| formula | space group | system | functional | remark | result |
|---|---|---|---|---|---|
| GaNdPd | Pnma, orthorhombic | - | r2SCAN meta-GGA | - | interband ε2 (0.5 eV) 95; interband ε2 (0.75 eV) 65; interband ε2 (1 eV) 46; interband ε2 (1.25 eV) 34; interband ε2 (1.5 eV) 20; interband ε2 (2 eV) 14 |
| InNbO3 | R-3 | - | r2SCAN + spin-orbit coupling | The undoped crystal's own electrons and holes change the coefficient by 10 μV/K or more up to 10¹⁸ per cm³ at 900 K, and the second set's often at heavier doping and lower temperature too. Those values hang on the gap, and on giving electrons and holes the same relaxation time. r2SCAN usually makes a gap too narrow. HSE06 gives these bands a gap of 1.53 eV | undoped Seebeck coefficient (a, 600 K) 504 μV/K; undoped Seebeck coefficient (a, 900 K) 384 μV/K; undoped Seebeck coefficient (c, 600 K) 282 μV/K; undoped Seebeck coefficient (c, 900 K) 237 μV/K |
| Ba$_{2}$CoGe$_{2}$O$_{7}$ | C2/c, monoclinic | - | r2SCAN+U | - | shear modulus 29 GPa; Young's modulus 77 GPa |
| Al$_{4}$BGaLa$_{6}$O$_{24}$Sc$_{4}$ | I-4c2, tetragonal | - | an estimate of Ce³⁺'s light (r2SCAN+U ΔSCF and a learned potential's force constants, scaled to measurement) | - | estimated energy of Ce³⁺'s 5d-4f emission 1.57 eV |
| GaSnTi$_{4}$ | P-6m2, hexagonal | -4.5% equibiaxial strain in (11-20) | HSE06 hybrid DFT | - | calculated band gap 0.00 eV |
| ZnO/Mg0.375Zn0.625O on ZnO(0001) | - | - | HSE06 + spin-orbit coupling | this method failed a lab check: barrier for holes | hole barrier from the first layer into the second 0.360 eV |
| Ca(HSeO$_{3}$)$_{2}$·H$_{2}$O | P-1, triclinic | - | r2SCAN meta-GGA | - | r2SCAN gap without the coupling 4.80 eV |
| NbGa$_{3}$(101) deposited on hexagonal carbon(0001) | - | - | r2SCAN+rVV10 | - | work of separation 0.37 J/m²; shortest distance across 3.23 Å; contact potential -0.05 eV |
| Au$_{6}$CuIn$_{2}$ | P4$_{2}$/mnm, tetragonal | - | r2SCAN meta-GGA | - | mean Bader charge (Cu) 0.28 e; mean Bader charge (Au) -0.35 e; mean Bader charge (In) 0.91 e |
| titanium nitride bromide/Bi$_{2}$Te$_{2}$S van der Waals heterostructure | - | - | r2SCAN+rVV10 | unreliable, as it has next to no gap | binding energy 11.7 meV/Å²; spacing 3.62 Å |
| InAlPAs | Pmm2 | - | HSE06 hybrid DFT | - | lowest optical phonon at the zone centre (negative if imaginary) 51.83 cm⁻¹ |
| Mo$_{5}$Ti | Cmmm, orthorhombic | cell parameters taken from VMo$_{5}$ | r2SCAN meta-GGA | - | lowest optical phonon at the zone centre (negative if imaginary) 198.7 cm⁻¹ |